DFT results

With r2SCAN+rVV10, we obtain for Y4GaTe3 (space group P2/c) a ΔEf of -1.43 eV/atom.
Calculations on PbFeB2O6 (space group R-3, no. 148) with r2SCAN+U yield a Fe spin moment magnitude (with SOC) of 4.02 μ_B and a total spin moment M_spin with spin–orbit coupling (SOC) of 4.02 μB per formula unit.
With r²SCAN, we obtain for NbLiSe3 (space group R-3, no. 148) a crystal density of 4.917 g/cm^3, an average nearest-neighbor distance of 2.502 Å, an a-axis lattice constant of 6.508 Å, a lattice parameter c of 18.60 Å and a mean separation ⟨d⟩ between lithium and its 6 closest neighbors of 2.749 Å.
With v2-sregTM, we obtain for a neutral vacant As site in Sc8SiAs3Te4 (space group R-3m, no. 166) (32-atom cell) a density of electronic states g(E) within roughly 0.4 eV on either side of the Fermi level of 0.463 states/eV per atom.